Computed values

compound & space group & theory & calculated band gap E$_{g}$ [eV] \\
\hline
Eu2TiO5 & Pnma & DFT-r2SCAN & 0.35 \\